First-principles data

When orthorhombic Mg4SSe3 [Pmn2_1] is calculated with PBEsol, the conventional cell volume is 402.9 Å³ and the number of formula units Z is 2.
When tetragonal NaAuZn2Sn [I4mm] is calculated with AM05, the conventional cell volume is 203.4 Å³, the number of atoms in the cell is 10 and the volume per atom is 20.34 Å³.
When orthorhombic TaNbCN [Pmn2_1] is calculated with SevenNet-l3i5 (machine-learned potential), the conventional cell volume is 91.10 Å³ and the number of formula units Z is 2.
When orthorhombic In2TeO3 [Pma2] is calculated with rev-vdW-DF2, the conventional cell volume is 256.3 Å³, the number of formula units Z is 2 and the volume per atom is 21.36 Å³.
When chalcopyrite ZnGeP2 [I-42d] is calculated with r2SCAN, the conventional cell volume is 318.4 Å³ and the number of atoms in the cell is 16.
When hexagonal Fe3GaSn2 [P6/mmm] is calculated with WC (remark: not the ground state), the conventional cell volume (6 atoms) is 98.39 Å³.
We ran PBEsol on tetragonal FeN [I4/mmm] and found that its conventional cell volume is 32.12 Å³ and its number of atoms in the cell is 4.
We ran GFN1-xTB (tight binding) on monoclinic GaB3NPAs2 [Cm] and found that its conventional cell volume is 204.9 Å³, its number of formula units Z is 2 and its volume per atom is 12.81 Å³.
When Au2AlSn [P-6m2] is calculated with PBEsol, the conventional cell volume is 81.09 Å³ and the number of formula units Z is 1.
When orthorhombic Cr3Ni [Cmmm] is calculated with r2SCAN, the conventional cell volume is 88.60 Å³ and the number of atoms in the cell is 8.
When triclinic TaWS4 [P1] is calculated with HSE06+D3(BJ), the conventional cell volume is 103.9 Å³ and the number of atoms in the cell is 6.
We ran r2SCAN+D3(BJ) on monoclinic TaWPtS6 [Cm] and found that its conventional cell volume is 343.0 Å³ and its number of formula units Z is 2.